Calculated properties

copper scandium oxide CuSc<sub>3</sub>O<sub>5</sub> [P2<sub>1</sub>/m]
functional: r2SCAN
cell volume (Z = 2): 208.8 Å³

In4SSeTe4 [C2/m]
functional: PBE+D3(BJ)
cell volume: 555.5 Å³
number of atoms in the cell: 20

Li2PtGa [F-43m]
functional: PBEsol
unit cell volume: 217.4 Å³
number of atoms in the cell: 16

Rh<sub>2</sub>TiSn intermetallic [I4/mmm]
functional: vdW-DF-cx
cell volume: 122.6 Å³
number of atoms in the cell: 8
volume per atom: 15.33 Å³